DFT results

orthorhombic As₅Ba₂In₅ (Pnma) / r2SCAN+rVV10 and r2SCAN / electron Frohlich coupling 0.486 / electron polaron binding 9.4 meV / electron polaron mass 0.29 m_e / hole Frohlich coupling 0.796 / hole polaron binding 16 meV / mean longitudinal polar phonon 20 meV
orthorhombic AgCaO₄P (Cmcm) / r2SCAN meta-GGA / electron Frohlich coupling 2.32 / electron polaron binding 125 meV / electron polaron mass 0.69 m_e / hole Frohlich coupling 5.34 / hole polaron binding 295 meV / mean longitudinal polar phonon 52 meV
6H-CdI2 (P3m1) / r2SCAN+rVV10 and r2SCAN / electron Frohlich coupling 2.19 / electron polaron binding 36 meV / electron polaron mass 0.87 m_e / hole Frohlich coupling 2.92 / hole polaron binding 48 meV / mean longitudinal polar phonon 16 meV
wittichenite BiCu₃S₃ / r2SCAN meta-GGA / electron Frohlich coupling 0.686 / electron polaron binding 14 meV / electron polaron mass 1.0 m_e / hole Frohlich coupling 0.788 / hole polaron binding 17 meV / hole polaron mass 1.3 m_e
cubic Al₆Cd₄O₁₂Te (I-43m) / r2SCAN meta-GGA / electron Frohlich coupling 1.71 / electron polaron binding 86 meV / electron polaron mass 0.48 m_e / hole Frohlich coupling 11.3 / mean longitudinal polar phonon 49 meV
orthorhombic LiO₂Tb (Pnma) / r2SCAN meta-GGA / electron Frohlich coupling 3.09 / electron polaron binding 223 meV / electron polaron mass 2.2 m_e / mean longitudinal polar phonon 70 meV
Mg15ZnO16 (P4/mmm) / r2SCAN meta-GGA / electron Frohlich coupling 1.75 / electron polaron binding 155 meV / electron polaron mass 0.52 m_e / hole Frohlich coupling 5.67 / mean longitudinal polar phonon 87 meV
Pb2CdUO6 (P21/c) / r2SCAN meta-GGA / electron Frohlich coupling 11.6 / mean longitudinal polar phonon 42 meV
Sr2SiO3Cl2 (I4/m) / r2SCAN meta-GGA / electron Frohlich coupling 3.18 / electron polaron binding 128 meV / electron polaron mass 0.93 m_e / mean longitudinal polar phonon 39 meV
monoclinic ordered Sr₀.₇₅Ca₀.₂₅HfO₃ (Pm) / r2SCAN meta-GGA / electron Frohlich coupling 2.62 / electron polaron binding 191 meV / electron polaron mass 1.3 m_e / mean longitudinal polar phonon 71 meV
orthorhombic Ba₂O₅Sc₂ (Ima2) / r2SCAN meta-GGA / electron Frohlich coupling 2.61 / electron polaron binding 170 meV / electron polaron mass 1.3 m_e / hole Frohlich coupling 3.49 / hole polaron binding 233 meV
orthorhombic GaH₅Sr (Pnma) / r2SCAN meta-GGA / electron Frohlich coupling 2.48 / electron polaron binding 160 meV / electron polaron mass 1.3 m_e / hole Frohlich coupling 5.53 / mean longitudinal polar phonon 61 meV